First-principles data

Q: What does r2SCAN meta-GGA give for Se4SiY5 in I4/m, no. 87?
A: The C11 is 165 GPa, the C12 is 42.1 GPa, the C13 is 24.4 GPa, the C33 is 197 GPa, the C44 is 33.4 GPa and the C66 is 47.5 GPa.

Q: What does r2SCAN meta-GGA give for La2GaFeO6 in R-3 (remark: not the ground state)?
A: The lowest optical phonon frequency at Γ (imaginary shown as negative) is 22.41 cm-1.

Task: estimate the HSE06 hybrid DFT result for RaVSe3 in Cmc21.
Answer: computed minimum direct energy gap 0.50 eV and computed SOC-corrected band gap 0.35 eV

Q: What does r2SCAN meta-GGA give for CrFeKS3 in P21/m, no. 11?
A: The DOS at the Fermi level is 0.14 per eV per atom.

Task: estimate the r²SCAN+rVV10 result for Ge2BiSb3Te8 in Pm.
Answer: ΔEf -0.12 eV atom⁻¹

Task: estimate the r2SCAN meta-GGA result for CoNa2Se2 in Ibam, no. 72.
Answer: shear elastic modulus 13.2 GPa, elastic modulus 34.6 GPa, ν 0.32, calculated density 3.81 g/cm³, bulk modulus 31.2 GPa and universal anisotropy 0.52

Task: estimate the DFT (PBEsol) result for LaCoGe in P4/nmm (remark: the magnetic order is undecided).
Answer: highest magnetic moment on any atom 0.46 Bohr magnetons, magnetisation μ0M 0.07 T, absolute value of the spin polarization at EF 26 % and ferromagnetic stabilization energy relative to the lowest competing magnetic order 1 meV per magnetic atom

Task: estimate the r2SCAN meta-GGA result for La2Y3Co2 in C2/m.
Answer: ΔEf 0.01 eV atom⁻¹